Simulation summary

ScCl₃ in R3̄ / r²SCAN+rVV10 / E above hull: 0.0 meV atom⁻¹ / cohesive energy: 4.55 eV/atom / density: 2.46 g/cm³; vs observed: cohesive energy 4.45 eV per atom (heats of formation), density 2.4 g/cm³ (298 K)
CaMgSe₂ in R3̄m / DFT-PBEsol / bulk modulus B: 58 GPa